Simulation summary

Calculations on orthorhombic Pt₃Ta₂ (space group Immm) with GGA-PBEsol yield a unit cell volume of 157.7 Å³ and a number of formula units Z of 2.